Computed values

PBEsol gives Pt2InGaSi2 in P21/m (2 + 2 superlattice) a volume of 17.6 Å³/atom.
r²SCAN with HSE06 band edges predicts that N on S's site in Sm2Ti2O5S2 in I4/mmm (in the growth that favours it most) (remark: further charges may be stable) has an E_form at the VBM (q = 0) of 3.39 eV and an E_form at the VBM (q = -1) of 3.64 eV.
r²SCAN+U shifted to the HSE06 gap predicts that MnInCr2O6 in P1 has a calculated optical absorption onset relative to Eg of 0.04 eV, a threshold energy for direct absorption of 10 per micrometer of 3.36 eV, an α_direct at λ = 589 nm of 0.00 per μm and an ideal solar conversion efficiency of a 0.5 micron thick PV cell without phonon-assisted absorption of 8.1 %.
r²SCAN+U gives MnTaMoO6 in P4_2nm a ΔE_hull of 41 meV atom⁻¹, a D_calc of 6.82 g/cm³ and a heat of formation with spin-orbit effects included of -2.489 eV atom⁻¹.
r2SCAN predicts that CaAu4Bi2 in R-3m has a mean density of states in a window of roughly ±0.2 eV centred on EF of 0.339 states/eV per atom.
r2SCAN predicts that LaAuZn2 in Cmcm has a width of the hyperbolic frequency range of 0.00 eV and a mean imaginary part of the interband dielectric function from 800 to 2500 nm of 40.
r²SCAN+U gives Na2V3O5(PO4)2 in Pccn an effective density of states in the valence band at 300 K of 1.3e+21 cm^-3, a spacing between the uppermost valence band and the next one of like spin of 0.00 eV and a splitting between the highest spin-up and highest spin-down valence states of 1.56 eV.
PBEsol+SOC predicts that MgIr2 in P63/mmc has a Tc using a Morel–Anderson pseudopotential μ* of 0.10 of 2.1 K and a Tc using a Morel–Anderson pseudopotential μ* of 0.16 of 0.72 K.
r²SCAN+U+rVV10 gives Tl2Ni(H2P2O7)2·2H2O in P-1 a gravimetric heat capacity at constant volume (298 K) of 0.497 J/(g K).
r2SCAN predicts that K2PdO3 in P63/mcm has an average Bader volume per K atom of 16.9 Å³, an average Bader volume per Pd atom of 12.3 Å³ and an average Bader volume per O atom of 13.8 Å³.
PET-MAD-S 1.6 (machine-learned potential) predicts that Pb3Se2Te in C2/c has a volume of 31.5 Å³/atom.
r2SCAN gives PdIr2Si2 in P-3m1 a product of resistivity and electron mean free path along the c direction of 15.66 10⁻¹⁶ Ω m².
r2SCAN gives Zr2ZnSi in Amm2 a single-crystal elastic constant C44 of 80.6 GPa, a single-crystal elastic constant C55 of 79.3 GPa and a single-crystal elastic constant C66 of 137 GPa.
WC gives Al6Si5 in R-3c (biaxial ε∥ = -0.8%, (0001) plane) an energy difference ΔE with respect to the unstrained lattice of 1.222 meV atom⁻¹ and a mean in-plane stress σ∥ (positive = tensile) of -1.277 GPa.
r²SCAN+rVV10 gives Pd2GaTe3 in P-3m1 a width of the hyperbolic frequency range of 0.00 eV and a mean imaginary part of the interband dielectric function from 800 to 2500 nm of 57.
r2SCAN predicts that the MnFe4(110) surface in Fmmm has a specific surface energy of 2.27 J/m2.
r²SCAN with HSE06 band edges predicts that Cu vacancy in Cu2AlBS4 in I-4 (site 2c at 0 0.5 0.25, in the growth that favours it most) has an E_form at the VBM (q = 0) of 0.99 eV and an E_form at the VBM (q = -1) of 1.18 eV.
r²SCAN+rVV10 gives the K3Ta2S11(11-1) surface in C2/c (KS termination above KS and S) a vertical relaxation of surface sulfur (negative towards the centre of the slab) of 0.01 Å and a vertical relaxation of surface potassium (negative towards the centre of the slab) of -0.17 Å.
r²SCAN with HSE06 band edges gives interstitial H in ZnInGaO4 in R3m (in the growth that favours it most) an E_form at the VBM (q = +1) of -1.53 eV and an E_form at the VBM (q = 0) of 1.45 eV.
HSE06 predicts that Ti(Ta) in wolframite-type GaTaO4 (remark: further charges may be stable) has a (+/3+) thermodynamic transition level above the valence band edge of 0.89 eV, a (+/3+) thermodynamic transition level below the conduction band edge of 4.30 eV, a (-/+) thermodynamic transition level above the valence band edge of 1.07 eV, a (-/+) thermodynamic transition level below the conduction band edge of 4.11 eV, a (2-/-) thermodynamic transition level above the valence band edge of 4.74 eV and a (2-/-) thermodynamic transition level below the conduction band edge of 0.45 eV.
r2SCAN predicts that La2RhAgZn4 in Amm2 (remark: elastically unstable) has a D_calc of 7.76 g/cm³.
r²SCAN+rVV10 predicts that tetragonal Cu2ZnSiTe4(103) covered by SnSe(100) (Pnma) has a work of separation of 0.40 J/m2, a minimum atom–atom distance between film and substrate of 2.46 Å and a dipole-induced potential shift at the interface of -0.36 eV.
r2SCAN gives Ac2MgHfS6 in P2_1/c a Vzz at the Mg nucleus of 0.65 ×10²¹ V/m², an asymmetry parameter η of the Mg EFG tensor of 0.84, a magnitude of CQ(Mg) of 3.11 MHz, a Mg NQR frequency ν_NQR (highest line) of 0.845 MHz, a Vzz at the Ac nucleus of -14.3 ×10²¹ V/m² and an asymmetry parameter η of the Ac EFG tensor of 0.38.
HSE12s predicts that FeCd2Ag in P4/mmm has a net magnetization of 0.85 μB per atom.
r²SCAN+rVV10 predicts that ordered TlMg0.5Hg0.5Cl3 in P2_1/c has a Vzz at the Tl nucleus of 4.05 ×10²¹ V/m², an asymmetry parameter η of the Tl EFG tensor of 0.74, a Vzz at the Mg nucleus of 0.196 ×10²¹ V/m², an asymmetry parameter η of the Mg EFG tensor of 0.52, a magnitude of CQ(Mg) of 0.941 MHz and a Mg NQR frequency ν_NQR (highest line) of 0.270 MHz.
r2SCAN gives the 121Sb Mössbauer spectrum of CuZnSb2 in Amm2 a site-averaged isomer shift δIS (rel. to InSb) of -2.01 mm/s.
HSE06 gives LaMgPH2 in P4mm a calculated minimum vertical gap between the valence and conduction bands of 1.90 eV and a calculated electronic band gap Eg with SOC included of 1.62 eV.
r²SCAN+rVV10 with HSE06 band edges gives Ag(In) in ordered AgInSe0.5S1.5 in C2 (remark: further charges may be stable) a number of unpaired spins in charge state 0 of 2, a number of unpaired spins in charge state -1 of 1 and a number of unpaired spins in charge state -2 of 0.00.
r2SCAN gives Ca2ScAlS5 in Cmc2_1 an average Bader volume per Ca atom of 13.7 Å³, an average Bader volume per Sc atom of 10.1 Å³, an average Bader volume per Al atom of 5.0 Å³ and an average Bader volume per S atom of 29.5 Å³.
r²SCAN+rVV10 predicts that K2TlCdCl5 in Immm has a formation energy per atom of -1.73 eV atom⁻¹.
HSE06 predicts that Rb2InBiI6 in R-3 (biaxial ε∥ = -3.6%, (11-20) plane) has a calculated band-gap energy of 0.99 eV.
HSE06 gives Nb2Mo3 in C2/m a formation energy per atom of -0.10 eV atom⁻¹.